First-principles data

Compound	Symmetry	Theory	Smallest centre-to-centre separation of a waveguide pair at λ = 633 nm [nm]
MgZnAl2Sb2Te2	P2_1	MPB, on r2SCAN with the gap of HSE06	512